DFT results

At the DFT (r2SCAN) level, Zr3Ta2C5 (R-3m) shows an interband ε2 (0.5 eV) of 39, an interband ε2 (0.75 eV) of 14, an interband ε2 (1 eV) of 8.8, an interband ε2 (1.25 eV) of 6.7, an interband ε2 (1.5 eV) of 5.7 and an interband ε2 (2 eV) of 5.6.
According to DFT (r2SCAN), PdPtCuIn (I-4m2) has an interband ε2 (3 eV) of 9.0 and an interband ε2 (5 eV) of 5.9.
At the DFT (r2SCAN) level, fcc Zr shows an interband ε2 (3 eV) of 16 and an interband ε2 (5 eV) of 6.6.
At the DFT (r2SCAN) level, YMg₄Ir (Pmma) shows an interband ε2 (0.5 eV) of 61, an interband ε2 (0.75 eV) of 59, an interband ε2 (1 eV) of 44, an interband ε2 (1.25 eV) of 33, an interband ε2 (1.5 eV) of 24 and an interband ε2 (2 eV) of 13.
According to DFT (r2SCAN), SrMg₂Ga (P4/nmm) has an interband ε2 (0.5 eV) of 23, an interband ε2 (0.75 eV) of 26, an interband ε2 (1 eV) of 43, an interband ε2 (1.25 eV) of 41, an interband ε2 (1.5 eV) of 37 and an interband ε2 (2 eV) of 19.
At the DFT (r2SCAN) level, Ti2RuB2 (P4/mbm) shows an interband ε2 (0.5 eV) of 44, an interband ε2 (0.75 eV) of 40, an interband ε2 (1 eV) of 34, an interband ε2 (1.25 eV) of 35, an interband ε2 (1.5 eV) of 28 and an interband ε2 (2 eV) of 23.
According to DFT (r2SCAN), Ca2NiIr3Sb4 (P-4m2) has an interband ε2 (3 eV) of 7.2 and an interband ε2 (5 eV) of 8.3.
According to DFT (r2SCAN), Hf₂TaIr (P4/mmm) has an interband ε2 (0.5 eV) of 85, an interband ε2 (0.75 eV) of 61, an interband ε2 (1 eV) of 42, an interband ε2 (1.25 eV) of 33, an interband ε2 (1.5 eV) of 28 and an interband ε2 (2 eV) of 15.
At the DFT (r2SCAN) level, SrPd₂ZnGa (I-4m2) shows an interband ε2 (3 eV) of 7.3 and an interband ε2 (5 eV) of 3.3.
At the r2SCAN+U level, VSbO2 (C2/m) shows an interband ε2 (0.5 eV) of 24, an interband ε2 (0.75 eV) of 23, an interband ε2 (1 eV) of 17, an interband ε2 (1.25 eV) of 11, an interband ε2 (1.5 eV) of 7.5 and an interband ε2 (2 eV) of 4.1.
According to DFT (r2SCAN), MgWPd₆ (P4/mmm) has an interband ε2 (3 eV) of 22 and an interband ε2 (5 eV) of 6.4.
At the DFT (r2SCAN) level, Y₄PdGe₃ (Pmm2) shows an interband ε2 (0.5 eV) of 49, an interband ε2 (0.75 eV) of 39, an interband ε2 (1 eV) of 27, an interband ε2 (1.25 eV) of 21, an interband ε2 (1.5 eV) of 18 and an interband ε2 (2 eV) of 15.
According to DFT (r2SCAN), LaPtIn₂ (Cmcm) has an interband ε2 (3 eV) of 11 and an interband ε2 (5 eV) of 8.3.
According to DFT (r2SCAN), bcc In has an interband ε2 (0.5 eV) of 13, an interband ε2 (0.75 eV) of 23, an interband ε2 (1 eV) of 53, an interband ε2 (1.25 eV) of 64, an interband ε2 (1.5 eV) of 33 and an interband ε2 (2 eV) of 9.9.
According to DFT (r2SCAN), Cu₄Au₂Al (Cmmm) has an interband ε2 (3 eV) of 8.8 and an interband ε2 (5 eV) of 5.5.
At the DFT (r2SCAN) level, MgPt₂Zn (Cmmm) shows an interband ε2 (3 eV) of 11 and an interband ε2 (5 eV) of 6.1.
According to DFT (r2SCAN), YPtGa₄ (Cmcm) has an interband ε2 (3 eV) of 17 and an interband ε2 (5 eV) of 7.0.
According to DFT (r2SCAN), Y₂Cu₆Ga (P-3m1) has an interband ε2 (3 eV) of 7.6 and an interband ε2 (5 eV) of 5.9.
According to DFT (r2SCAN), SrCa₂Zn₄ (Immm) has an interband ε2 (0.5 eV) of 70, an interband ε2 (0.75 eV) of 32, an interband ε2 (1 eV) of 22, an interband ε2 (1.25 eV) of 19, an interband ε2 (1.5 eV) of 17 and an interband ε2 (2 eV) of 7.6.
At the r2SCAN+rVV10 level, CsKCd₂BiSb (P3m1) shows an interband ε2 (3 eV) of 13 and an interband ε2 (5 eV) of 3.5.
According to DFT (r2SCAN), La2PdGa3Ge4 (P-4m2) has an interband ε2 (0.5 eV) of 77, an interband ε2 (0.75 eV) of 40, an interband ε2 (1 eV) of 37, an interband ε2 (1.25 eV) of 36, an interband ε2 (1.5 eV) of 30 and an interband ε2 (2 eV) of 26.
At the DFT (r2SCAN) level, TiPd₄Al₃ (R-3m) shows an interband ε2 (0.5 eV) of 88, an interband ε2 (0.75 eV) of 45, an interband ε2 (1 eV) of 31, an interband ε2 (1.25 eV) of 32, an interband ε2 (1.5 eV) of 23 and an interband ε2 (2 eV) of 18.
According to DFT (r2SCAN), ScPdB₄ (Pbam) has an interband ε2 (3 eV) of 14 and an interband ε2 (5 eV) of 7.2.
According to DFT (r2SCAN), MoNi₆Cu (P4/mmm) has an interband ε2 (0.5 eV) of 82, an interband ε2 (0.75 eV) of 89, an interband ε2 (1 eV) of 72, an interband ε2 (1.25 eV) of 73, an interband ε2 (1.5 eV) of 61 and an interband ε2 (2 eV) of 37.